Computed values

r2SCAN run on HgThV₂O₈ (mercury thorium vanadium oxide) (I4̄m2) finished: electron occupation of the 5d subshell per mercury atom = 9.9, Hg 5d-band center vs. VBM (occupied states) = -4.18 eV, electron occupation of the 6d subshell per thorium atom = 1.3, Th 6d-band center vs. VBM (occupied states) = -2.75 eV, electron occupation of the 5f subshell per thorium atom = 0.6, Th 5f-band center vs. VBM (occupied states) = -1.73 eV
r2SCAN run on ZrSn3F10 (Cmcm) finished: electron occupation of the 4d subshell per zirconium atom = 1.5, Zr 4d-band center vs. VBM (occupied states) = -4.71 eV, electron occupation of the 5s subshell per tin atom = 1.8, Sn 5s-band center vs. VBM (occupied states) = -2.94 eV, electron occupation of the 5p subshell per tin atom = 0.7, Sn 5p-band center vs. VBM (occupied states) = -3.75 eV
r2SCAN run on Ba₃Pt₂ZrO₉ (barium platinum zirconium oxide) (P6₃/mmc) finished: electron occupation of the 5p subshell per barium atom = 5.9, Ba 5p-band center vs. VBM (occupied states) = -11.65 eV, electron occupation of the 5d subshell per platinum atom = 7.6, Pt 5d-band center vs. VBM (occupied states) = -3.97 eV, electron occupation of the 4d subshell per zirconium atom = 1.9, Zr 4d-band center vs. VBM (occupied states) = -3.96 eV
r2SCAN run on Heusler SnCuRh₂ finished: electron occupation of the 4d subshell per rhodium atom = 8.5, occupied Rh 4d band center relative to the Fermi level = -2.40 eV, electron occupation of the 3d subshell per copper atom = 9.7, occupied Cu 3d band center relative to the Fermi level = -2.32 eV, electron occupation of the 5s subshell per tin atom = 1.3, occupied Sn 5s band center relative to the Fermi level = -8.51 eV
r2SCAN run on intermetallic TiVMoMn (P4mm) finished: electron occupation of the 3d subshell per titanium atom = 2.9, occupied Ti 3d band center relative to the Fermi level = -1.51 eV, electron occupation of the 3d subshell per vanadium atom = 3.9, occupied V 3d band center relative to the Fermi level = -1.70 eV, electron occupation of the 4d subshell per molybdenum atom = 5.5, occupied Mo 4d band center relative to the Fermi level = -2.02 eV
r2SCAN run on AgBiVO₅ (silver bismuth vanadium oxide) (P1̄) finished: electron occupation of the 4d subshell per silver atom = 9.4, Ag 4d-band center vs. VBM (occupied states) = -2.91 eV, electron occupation of the 6s subshell per bismuth atom = 1.7, Bi 6s-band center vs. VBM (occupied states) = -8.33 eV, electron occupation of the 6p subshell per bismuth atom = 1.3, Bi 6p-band center vs. VBM (occupied states) = -3.80 eV
r2SCAN run on CuMnCrS₄ (copper manganese chromium sulfide) (Imma) finished: electron occupation of the 3d subshell per copper atom = 9.6, occupied Cu 3d band center relative to the Fermi level = -2.40 eV, electron occupation of the 3d subshell per manganese atom = 5.2, occupied Mn 3d band center relative to the Fermi level = -3.84 eV, electron occupation of the 3d subshell per chromium atom = 4.7, occupied Cr 3d band center relative to the Fermi level = -2.56 eV
r2SCAN+rVV10 run on FeC₄PH₁₂Br₄ (F4̄3m) finished: electron occupation of the 3d subshell per iron atom = 6.1, Fe 3d-band center vs. VBM (occupied states) = -3.59 eV, electron occupation of the 2p subshell per carbon atom = 3.6, electron occupation of the 3p subshell per phosphorus atom = 2.5, electron occupation of the 1s subshell per hydrogen atom = 0.6, H 1s-band center vs. VBM (occupied states) = -4.57 eV
r2SCAN run on intermetallic Pd₇Cu₄Zn (P3̄m1) finished: electron occupation of the 4d subshell per palladium atom = 9.5, occupied Pd 4d band center relative to the Fermi level = -2.52 eV, electron occupation of the 3d subshell per copper atom = 9.8, occupied Cu 3d band center relative to the Fermi level = -2.11 eV, electron occupation of the 3d subshell per zinc atom = 10, occupied Zn 3d band center relative to the Fermi level = -7.04 eV
r2SCAN run on intermetallic Ba₂SrAu (Pnna) finished: electron occupation of the 5p subshell per barium atom = 6.0, occupied Ba 5p band center relative to the Fermi level = -14.71 eV, electron occupation of the 5d subshell per gold atom = 9.8, occupied Au 5d band center relative to the Fermi level = -4.98 eV
r2SCAN+rVV10 run on SnRbSbTe₃ (P2₁/m) finished: electron occupation of the 4p subshell per rubidium atom = 6.0, Rb 4p-band center vs. VBM (occupied states) = -11.94 eV, electron occupation of the 5s subshell per tin atom = 1.7, Sn 5s-band center vs. VBM (occupied states) = -6.62 eV, electron occupation of the 5p subshell per tin atom = 2.2, electron occupation of the 5s subshell per antimony atom = 2.0
r2SCAN run on Sr₂NdTaO₆ (strontium neodymium tantalum oxide) (P2₁/c) finished: electron occupation of the 5d subshell per neodymium atom = 1.3, Nd 5d-band center vs. VBM (occupied states) = -2.17 eV, electron occupation of the 5d subshell per tantalum atom = 2.3, Ta 5d-band center vs. VBM (occupied states) = -3.04 eV, electron occupation of the 2p subshell per oxygen atom = 5.1, O 2p-band center vs. VBM (occupied states) = -1.52 eV
r2SCAN run on GeIrSe (P2₁) finished: electron occupation of the 4p subshell per selenium atom = 4.2, Se 4p-band center vs. VBM (occupied states) = -4.16 eV
r2SCAN run on intermetallic Ru₂TiGa (P4/mmm) finished: electron occupation of the 4d subshell per ruthenium atom = 7.4, occupied Ru 4d band center relative to the Fermi level = -2.30 eV, electron occupation of the 3d subshell per titanium atom = 2.7, occupied Ti 3d band center relative to the Fermi level = -2.46 eV, electron occupation of the 4s subshell per gallium atom = 1.0, occupied Ga 4s band center relative to the Fermi level = -7.42 eV
r2SCAN run on intermetallic CeLu₃Ru₃ (R3m) finished: electron occupation of the 5d subshell per cerium atom = 2.7, occupied Ce 5d band center relative to the Fermi level = -2.68 eV, electron occupation of the 4f subshell per cerium atom = 1.1, occupied Ce 4f band center relative to the Fermi level = -1.56 eV, electron occupation of the 5d subshell per lutetium atom = 1.9, occupied Lu 5d band center relative to the Fermi level = -2.17 eV
r2SCAN+rVV10 run on CsAuI2Cl (I4/mmm) finished: electron occupation of the 5p subshell per cesium atom = 6.0, Cs 5p-band center vs. VBM (occupied states) = -7.70 eV, electron occupation of the 5d subshell per gold atom = 9.4, Au 5d-band center vs. VBM (occupied states) = -3.61 eV, electron occupation of the 5p subshell per iodine atom = 5.3, I 5p-band center vs. VBM (occupied states) = -1.94 eV
r2SCAN run on Ag3Zn4 (P63/m) finished: electron occupation of the 4d subshell per silver atom = 9.9, occupied Ag 4d band center relative to the Fermi level = -5.35 eV, electron occupation of the 3d subshell per zinc atom = 10, occupied Zn 3d band center relative to the Fermi level = -7.82 eV
r2SCAN run on intermetallic BaSrPtAu (P3m1) finished: electron occupation of the 5p subshell per barium atom = 6.0, occupied Ba 5p band center relative to the Fermi level = -13.93 eV, electron occupation of the 5d subshell per platinum atom = 9.4, occupied Pt 5d band center relative to the Fermi level = -2.78 eV, electron occupation of the 5d subshell per gold atom = 9.8, occupied Au 5d band center relative to the Fermi level = -4.76 eV
r2SCAN run on intermetallic Sr₂AuAl₃ (Fmmm) finished: electron occupation of the 5d subshell per gold atom = 9.7, occupied Au 5d band center relative to the Fermi level = -4.76 eV, electron occupation of the 3p subshell per aluminum atom = 2.6, occupied Al 3p band center relative to the Fermi level = -1.91 eV
r2SCAN run on Y2GaSe (R-3m) finished: electron occupation of the 4d subshell per yttrium atom = 2.0, occupied Y 4d band center relative to the Fermi level = -2.60 eV, electron occupation of the 4s subshell per gallium atom = 1.3, occupied Ga 4s band center relative to the Fermi level = -6.04 eV, electron occupation of the 4p subshell per gallium atom = 2.3, occupied Ga 4p band center relative to the Fermi level = -1.37 eV
r2SCAN run on intermetallic TaRuPdPt (Pmmm) finished: electron occupation of the 5d subshell per tantalum atom = 3.7, occupied Ta 5d band center relative to the Fermi level = -3.51 eV, electron occupation of the 4d subshell per ruthenium atom = 7.4, occupied Ru 4d band center relative to the Fermi level = -2.53 eV, electron occupation of the 4d subshell per palladium atom = 9.1, occupied Pd 4d band center relative to the Fermi level = -3.94 eV
r2SCAN run on intermetallic CaLaIr₂Zn (Imm2) finished: electron occupation of the 3d subshell per zinc atom = 10, occupied Zn 3d band center relative to the Fermi level = -7.16 eV
r2SCAN run on Ir3Au2In8 (Cmmm) finished: electron occupation of the 5d subshell per iridium atom = 8.2, occupied Ir 5d band center relative to the Fermi level = -2.52 eV, electron occupation of the 5d subshell per gold atom = 9.5, occupied Au 5d band center relative to the Fermi level = -5.44 eV, electron occupation of the 5s subshell per indium atom = 1.1, occupied In 5s band center relative to the Fermi level = -6.24 eV
r2SCAN run on CaZnS₂O₈ (P3̄) finished: electron occupation of the 3d subshell per zinc atom = 10, Zn 3d-band center vs. VBM (occupied states) = -3.73 eV, electron occupation of the 3p subshell per sulfur atom = 1.2, S 3p-band center vs. VBM (occupied states) = -6.08 eV, electron occupation of the 2p subshell per oxygen atom = 5.0, O 2p-band center vs. VBM (occupied states) = -2.89 eV
r2SCAN run on BaLaPt₈B₂ (barium lanthanum platinum boride) (P6/mmm) finished: electron occupation of the 5p subshell per barium atom = 5.9, occupied Ba 5p band center relative to the Fermi level = -12.75 eV, electron occupation of the 5d subshell per lanthanum atom = 2.0, occupied La 5d band center relative to the Fermi level = -4.12 eV, electron occupation of the 4f subshell per lanthanum atom = 0.2, occupied La 4f band center relative to the Fermi level = -3.04 eV
r2SCAN+rVV10 run on C₁₄H₁₃AgBF₄N₅ (P1̄) finished: electron occupation of the 4d subshell per silver atom = 9.8, Ag 4d-band center vs. VBM (occupied states) = -2.18 eV, electron occupation of the 2p subshell per boron atom = 0.8, B 2p-band center vs. VBM (occupied states) = -6.48 eV, electron occupation of the 2p subshell per carbon atom = 2.7, C 2p-band center vs. VBM (occupied states) = -5.37 eV
r2SCAN run on TlBa4SbO8 (Cmmm) finished: electron occupation of the 6s subshell per thallium atom = 0.8, Tl 6s-band center vs. VBM (occupied states) = -5.13 eV, electron occupation of the 6p subshell per thallium atom = 0.7, Tl 6p-band center vs. VBM (occupied states) = -3.21 eV, electron occupation of the 5p subshell per barium atom = 5.9, Ba 5p-band center vs. VBM (occupied states) = -10.94 eV
r2SCAN run on Sr₄O₄Se₃ (Pm) finished: electron occupation of the 2p subshell per oxygen atom = 5.0, O 2p-band center vs. VBM (occupied states) = -3.15 eV, electron occupation of the 4p subshell per selenium atom = 4.3, Se 4p-band center vs. VBM (occupied states) = -1.27 eV
r2SCAN+U run on Co₃CrP₄O₁₆ (Pm) finished: electron occupation of the 3d subshell per cobalt atom = 6.8, Co 3d-band center vs. VBM (occupied states) = -5.24 eV, electron occupation of the 3d subshell per chromium atom = 4.0, Cr 3d-band center vs. VBM (occupied states) = -2.16 eV, electron occupation of the 3p subshell per phosphorus atom = 1.0, P 3p-band center vs. VBM (occupied states) = -5.74 eV
r2SCAN run on Cs₂TlZn₂F₇ (cesium thallium zinc fluoride) (I4/mmm) finished: electron occupation of the 5p subshell per cesium atom = 5.9, Cs 5p-band center vs. VBM (occupied states) = -6.25 eV, electron occupation of the 6s subshell per thallium atom = 1.9, Tl 6s-band center vs. VBM (occupied states) = -1.68 eV, electron occupation of the 6p subshell per thallium atom = 0.5, Tl 6p-band center vs. VBM (occupied states) = -3.23 eV
r2SCAN+rVV10 run on α-SnO (P4/nmm) finished: electron occupation of the 5s subshell per tin atom = 1.5, occupied Sn 5s band center relative to the Fermi level = -5.96 eV, electron occupation of the 5p subshell per tin atom = 1.3, occupied Sn 5p band center relative to the Fermi level = -4.59 eV, electron occupation of the 2p subshell per oxygen atom = 5.0, occupied O 2p band center relative to the Fermi level = -5.29 eV
r2SCAN run on intermetallic La₆MgCu (I4/mmm) finished: electron occupation of the 5d subshell per lanthanum atom = 2.4, occupied La 5d band center relative to the Fermi level = -1.03 eV, electron occupation of the 4f subshell per lanthanum atom = 0.1, occupied La 4f band center relative to the Fermi level = -0.69 eV, electron occupation of the 3d subshell per copper atom = 9.7, occupied Cu 3d band center relative to the Fermi level = -2.62 eV